When K3AlP2 in C2/c is calculated with DFT-HSE06, the computed direct band gap is 1.942 eV.